Task: estimate the RPBE result for orthorhombic FePt$_{2}$Ni (Pmmm).
Answer: magnetic moment 4.26 μB/formula unit

Task: estimate the r2SCAN+rVV10 result for delafossite CuBO$_{2}$.
Answer: magnetic moment 0.00 μB/formula unit

Q: What does PBE+U give for monoclinic Sr$_{3}$V$_{2}$ReO$_{9}$ (C2)?
A: The magnetic moment is 0.00 μB/formula unit.

Task: estimate the DFT-r2SCAN result for monoclinic CuGaOSe (P2$_{1}$/c).
Answer: magnetic moment 0.00 μB/formula unit